DFT results

compound, symmetry, theory, result
CrSnRuO6, P42nm, r2SCAN+U, unit cell volume (18 atoms) 196.2 Å³
Nb3Te, Pm-3n, DFT (PBEsol), unit cell volume (Z = 2) 141.8 Å³
TaNb5S6, P-31m, TM, unit cell volume (12 atoms) 183.3 Å³
AgBi2Se4, C2/m, r2SCAN+rVV10, unit cell volume (14 atoms) 381.5 Å³
CuIrS2, C2/m, r2SCAN meta-GGA, unit cell volume 266.9 Å³; number of atoms in the cell 16; volume per atom 16.68 Å³
V2OS3, P21/m, r2SCAN+rVV10, unit cell volume (12 atoms) 201.1 Å³
NiAg2Hg, C2/m, MACE-MPA-0 (machine-learned potential), unit cell volume 136.9 Å³; number of formula units Z 2
YNiGa2, Cmcm, HISS, unit cell volume 271.9 Å³; number of atoms in the cell 16